When C1 N2 Zr3 [No. 71] is calculated with PBEsol, the min. optical phonon freq. at Γ (imag. as negative) is 187.2 cm⁻¹, the electron-phonon mass enhancement parameter λ is 0.522 and the mean free path l<sub>e</sub> of conduction electrons at 300 K is 7.816 nm.
We ran HSE06 on O20 P4 V3 W1 [No. 3] and found that its computed spin-resolved band gap (one channel) is 3.59 eV.
We ran r²SCAN+rVV10 shifted to the HSE06 gap on NaCeTe2 [R-3m] and found that its computed absorption onset relative to the band gap is 0.27 eV, its threshold energy for direct absorption of 10 per micrometer is 3.53 eV, its direct absorption coefficient at 589 nm is 0.00 per μm and its photovoltaic efficiency limit of a 0.5 μm film from direct optical transitions is 8.3 %.
We ran r2SCAN on Fe2 O9 Ru1 Sr3 [No. 164] and found that its ΔE<sub>f</sub> is -2.2 eV/atom.
When Ge2 Pd2 Th1 [No. 139] is calculated with r2SCAN, the resistivity ρ at 300 K is 22 μΩ·cm.
We ran r²SCAN+rVV10 on Co1 Ni2 P1 Zr1 [No. 59] and found that its V/N is 13 Å^3/atom.
When O substituting for F (site 2 of 6) in a sheet of ZnBi2F12 (8.33% O) is calculated with LDA (remark: doubtful: differences from other cells or methods may come from unequal k-meshes, smearings or other settings), the maximum spin magnetic moment on a single atom is 0.538 μB.
We ran derived from AMSET without the carriers' screening of phonons (r²SCAN's bands fitted to HSE06's, with spin-orbit coupling), and from the phonons' Boltzmann equation (r²SCAN) on chalcopyrite MgSnAs2 [I-42d] and found that its maximum p-type thermoelectric figure of merit at 900 K (κ<sub>L</sub> scaled from 300 K) is 0.482.